DFT results

When AuCsO in I4/mmm (at T = 300 K) is calculated with r²SCAN+rVV10, the median MFP of heat-carrying phonons is 17 nm, the median group velocity of heat-carrying phonons is 1.2 km s⁻¹ and the median relaxation time of heat-carrying phonons is 13 ps.
When Mg2FePtO6 in R3 (at 600 K) is calculated with r²SCAN+U, the median MFP of heat-carrying phonons is 23 nm, the median group velocity of heat-carrying phonons is 3.4 km s⁻¹ and the median relaxation time of heat-carrying phonons is 6.2 ps.
When Ca$_{2}$Co$_{3}$O$_{8}$ in P$\bar{1}$ (at T = 300 K) is calculated with r²SCAN+U, the median MFP of heat-carrying phonons is 64 nm, the median group velocity of heat-carrying phonons is 3.9 km s⁻¹ and the median relaxation time of heat-carrying phonons is 14 ps.
When Al$_{4}$RaS$_{7}$ in Pmn2$_{1}$ (at T = 300 K) is calculated with r2SCAN, the median MFP of heat-carrying phonons is 4.3 nm, the median group velocity of heat-carrying phonons is 1.7 km s⁻¹ and the median relaxation time of heat-carrying phonons is 3.0 ps.
We ran r2SCAN on 6H-perovskite Ba$_{3}$Ir$_{2}$O$_{9}$Zr (at T = 600 K) and found that its median MFP of heat-carrying phonons is 16 nm, its median group velocity of heat-carrying phonons is 2.6 km s⁻¹ and its median relaxation time of heat-carrying phonons is 6.2 ps.
When Cs$_{2}$S$_{10}$Sb$_{2}$Sn$_{3}$ in P2$_{1}$/c (at T = 300 K) is calculated with r²SCAN+rVV10, the median MFP of heat-carrying phonons is 21 nm, the median group velocity of heat-carrying phonons is 1.5 km s⁻¹ and the median relaxation time of heat-carrying phonons is 12 ps.
When Ba3ZnIrO6 in C2/c (at 300 K) is calculated with r2SCAN, the median MFP of heat-carrying phonons is 25 nm, the median group velocity of heat-carrying phonons is 2.5 km s⁻¹ and the median relaxation time of heat-carrying phonons is 8.7 ps.
We ran r²SCAN+rVV10 on AsCaSbSrZn in Cmc2$_{1}$ (at T = 300 K) and found that its median MFP of heat-carrying phonons is 17 nm, its median group velocity of heat-carrying phonons is 1.9 km s⁻¹ and its median relaxation time of heat-carrying phonons is 9.2 ps.
We ran r2SCAN on EuO$_{4}$Ta in C2/c (at T = 600 K) and found that its median MFP of heat-carrying phonons is 9.0 nm, its median group velocity of heat-carrying phonons is 2.6 km s⁻¹ and its median relaxation time of heat-carrying phonons is 3.2 ps.
We ran r2SCAN on scheelite-type AsO$_{4}$Pr (at T = 300 K) and found that its median MFP of heat-carrying phonons is 40 nm, its median group velocity of heat-carrying phonons is 3.0 km s⁻¹ and its median relaxation time of heat-carrying phonons is 11 ps.
When Sr2Mn3O8 in C2/m (at 600 K) is calculated with r²SCAN+U, the median MFP of heat-carrying phonons is 30 nm, the median group velocity of heat-carrying phonons is 3.4 km s⁻¹ and the median relaxation time of heat-carrying phonons is 6.9 ps.
When Cu$_{2}$S$_{3}$SeSiZn in Cm (at T = 300 K) is calculated with r2SCAN, the median MFP of heat-carrying phonons is 160 nm, the median group velocity of heat-carrying phonons is 2.8 km s⁻¹ and the median relaxation time of heat-carrying phonons is 59 ps.